We ran MACE-MPA-0 (machine-learned potential) on Sc3InN4 (space group C2/c) and found that its unit cell volume (32 atoms) is 376.2 Å³ and its volume per atom is 11.76 Å³.
We ran DFT (r2SCAN) on Lu2MgSe4 (space group Cmmm, #65) and found that its cell volume V is 349.2 Å³ and its number of atoms in the cell is 14.
When AcPaO4 (space group I41/amd, #141) is calculated with DFT (r2SCAN), the unit cell volume is 354.5 Å³ and the number of atoms in the cell is 24.
We ran BEEF-vdW on Zr4PdHg (space group P4/mmm, #123) and found that its cell volume V is 130.0 Å³ and its number of formula units Z is 1.